Computed values

Crystal	Space group	System	Method	Remark	WF [eV]
tetragonal Mo₃Ta₃N₄(001) slab	P4mm	outermost layer N, subsurface Mo	r2SCAN meta-GGA	-	3.5
tetragonal Au₂Ti(101) slab	I4/mmm	9.5 Å slab	vdW-DF2	doubtful	4.8
tetragonal Rh₃RuLa₂As₄(001) slab	P4̄m2	outermost layer a half-occupied layer of La, subsurface Rh	r2SCAN meta-GGA	-	2.0
tetragonal AuZr(211) slab	P4/mmm	-	r2SCAN meta-GGA	-	3.8
orthorhombic RuTmGe(001) slab	Pnma	outermost layer Tm, subsurface Ge	r2SCAN meta-GGA	-	3.0
cubic Co₆Ti₂B(100) slab	Fm3̄m	outermost layer a half-occupied layer of Co, subsurface 2 Ti	r2SCAN meta-GGA	-	4.3
orthorhombic WSi₂C₃(100) slab	Imm2	9.1 Å slab	optB88-vdW	-	5.0
monoclinic Ta₂TiTe₄(110) slab	C2/m	10.4 Å slab	optPBE-vdW	-	4.6
Nb6WPd	I4/mmm	(100) surface, 6.9 Å film	r2SCAN meta-GGA	-	4.4
hexagonal TiSc₂B₄S(0001) slab	P6̄m2	-	r2SCAN meta-GGA	-	5.6
BiIn₂Sr	-	(100) slab, ~10 Å thick, indexed on the ordered crystal's axes	r2SCAN meta-GGA	-	3.4
SmCu2Ge2	I4/mmm	(101) surface, ending in half a plane of Sm over Cu	r2SCAN meta-GGA	-	2.8
tetragonal Ni₂SrP₂(101) slab	I4/mmm	outermost layer P, subsurface Ni	r2SCAN meta-GGA	-	4.5
hexagonal Ga₂Rh₃Ca(213̄1) slab	P6/mmm	-	r2SCAN meta-GGA	-	4.2
hexagonal SnGa₅Ba₅(0001) slab	P6̄m2	outermost layer a half-occupied layer of Ba, subsurface BaGa	r2SCAN meta-GGA	-	2.2
tetragonal Al₂Ho₃(001) slab	P4₂/mnm	outermost layer 2 Ho, subsurface Al	r2SCAN meta-GGA	-	2.9
hexagonal Bi₂FeGd₆(112̄0) slab	P6̄2m	outermost layer 2 Gd, subsurface FeBi₂	r²SCAN+rVV10	-	3.1
tetragonal Ru₂CeP₂(100) slab	I4/mmm	8.0 Å slab	r²SCAN+SOC	-	3.8
tetragonal AlIr₄(101) slab	I4/m	9.7 Å slab	DFT (PBEsol)	-	5.0
tetragonal Nb₂ScSi₂(100) slab	P4/mbm	17.1 Å slab	DFT (PBEsol)	-	4.0
monoclinic CuPr₂Si₂(101̄) slab	C2/m	-	r2SCAN meta-GGA	-	3.0
orthorhombic Ga₂Fe₃Mn₃(001) slab	Pmmm	outermost layer MnGa, subsurface 2 Fe	r2SCAN meta-GGA	-	4.5
tetragonal ordered ScTiSb₀.₅As₀.₅(103) slab	I4mm	outermost layer As, subsurface ScTi	r2SCAN meta-GGA	-	3.9
PtAuAg2	C2/m	(010) surface, 7.1 Å film	r2SCAN meta-GGA	-	4.5